First-principles data

When Tl2MnTi2Se6 (space group No. 12) is calculated with r2SCAN+rVV10, the n-type DOS effective mass is 1.5 m₀, the 300 K effective density of conduction-band states NC is 4.5e+19 cm^-3, the energy distance to the next-lowest conduction band with the same spin orientation is 0.02 eV, the energy separation to the opposite-spin conduction band minimum is 0.09 eV, the hole eff. mass is 0.46 m₀ and the hole density-of-states effective mass is 0.98 m₀.

When EuOH (space group No. 166) (under biaxial strain of -4.5% in the (0001) plane) is calculated with LDA, the net spin moment is 2.00 μB per atom.

When C10H6Cd2O10 (space group No. 15) is calculated with r2SCAN+rVV10, the single-crystal elastic constant C11 is 126 GPa, the single-crystal elastic constant C12 is 35.7 GPa, the single-crystal elastic constant C13 is 21.0 GPa, the single-crystal elastic constant C22 is 76.9 GPa, the single-crystal elastic constant C23 is 16.9 GPa and the single-crystal elastic constant C33 is 47.1 GPa.

We ran HSE06 on K2Ca3Si3O10 (space group No. 2) and found that its formation energy per atom is -2.91 eV per atom.